DFT results

Within DFT (r2SCAN), Sr-fresnoite (O8Si2Sr2Ti) is found to have a formation energy per atom of -3.26 eV/atom.

Within r²SCAN+U, AuMo7O48Ta16 in P-1 is found to have a formation energy per atom of -2.69 eV/atom.

N3NbTiW in Cm was studied in DFT (r2SCAN), where its formation energy per atom equals -1.23 eV/atom.

LaScZn4 in P6/mmm was studied in DFT (PBEsol), where its formation energy per atom equals -0.36 eV/atom.

AgAuF3 in P2_1/c was studied in DFT (r2SCAN), where its formation energy per atom equals -1.15 eV/atom.

Within MACE-MPA-0 (machine-learned potential), CHf4NSi2 in P-3m1 is found to have a formation energy per atom of -0.99 eV/atom.

B2MnRu5Ta2 in P4/mbm was studied in DFT (r2SCAN), where its formation energy per atom equals -0.51 eV/atom.

Within r²SCAN+rVV10, BiTiS2 in P3m1 is found to have a formation energy per atom of -1.09 eV/atom.

Nb5RhTa6 in Immm was studied in DFT (r2SCAN), where its formation energy per atom equals -0.12 eV/atom.

Within DFT (LDA), Nd2CuO4-type La2O4Pd (remark: doubtful: it includes the strain energy of another functional's geometry) is found to have a formation energy per atom of -2.88 eV/atom.

CoNi5 in P-6m2 was studied in DFT (r2SCAN), where its formation energy per atom equals 0.03 eV/atom.

CdGe2Ho2 in P4/mbm was studied in DFT (r2SCAN), where its formation energy per atom equals -0.81 eV/atom.

BiBr6Fr2Rb in P2_1/c was studied in r²SCAN+rVV10, where its formation energy per atom equals -1.56 eV/atom.

Within DFT (r2SCAN), BaClF5 in P2_1/m is found to have a formation energy per atom of -2.17 eV/atom.

O4RbSe in P-1 was studied in MACE-MPA-0 (machine-learned potential), where its formation energy per atom equals -1.12 eV/atom.

Within r²SCAN+rVV10, Cs2AgBiBr6 in Fm-3m is found to have a formation energy per atom of -1.30 eV/atom.